Computed values

compound  space group  system  functional  remark  result
cubic Ti3MnSr4O12  Im-3m, cubic  -  r²SCAN+U  -  3d-projected electron count per Mn site in the occupied bands 4.8; Mn 3d-band center vs. VBM (occupied states) -4.10 eV; 3d-projected electron count per Ti site in the occupied bands 1.9; Ti 3d-band center vs. VBM (occupied states) -3.45 eV; 2p-projected electron count per O site in the occupied bands 5.1; O 2p-band center vs. VBM (occupied states) -2.35 eV
rhombohedral BiLi2KCl6  R-3, rhombohedral  -  r²SCAN+rVV10 shifted to the HSE06 gap  -  n∞ 1.78; high-frequency dielectric constant ε∞ 3.18; index of refraction n for 589 nm light 1.83; long-wavelength birefringence 0.047; optical anisotropy Δn (589 nm) 0.053; Abbe number Vd 24
rhombohedral In4CdP4Se  R3m, rhombohedral  [1-100], [11-20] shear strain component = +2.4%  vdW-DF  doubtful: the gap is so narrow that the bands may be crossed or inverted  theoretical lowest direct band-gap energy E_dir 0.093 eV
monoclinic NaH3Se2O6  Pc, monoclinic  -  r²SCAN  -  effective mass of holes in the b direction 3.5 mₑ; hole effective mass at 8 degrees from the crystallographic c direction 11 mₑ
ScHfPd6  P63/mmc  neutral Pd vacancy (site 1 of 2), 32-atom cell  HSE06  -  DOS within ~0.4 eV of EF 0.211 states/eV per atom
monoclinic Pd5Ge  C2/m, monoclinic  -  r²SCAN+rVV10  -  volume 14.7 Å^3/atom
(10-11)-oriented hexagonal Ni9BaP5 surface  P63/mmc, hexagonal  top layer 2 Ni, then 2 P and, on the other side, top layer Ni, then P  r²SCAN  -  mean surface energy γ 1.44 J/m2; tensile surface stress averaged over both faces and all in-plane directions 1.0 N/m
rhombohedral SrBaSbBr  R3m, rhombohedral  same cell size and shape as BaSrSbI  SevenNet-0 (machine-learned potential)  -  elastic tensor component C44 1.96 GPa; ν (Hill average) 0.382; longitudinal sound speed in the polycrystalline material 2.700 km/s; aggregate shear-wave velocity VS 1.180 km/s; ΘD (elastic) 112.8 K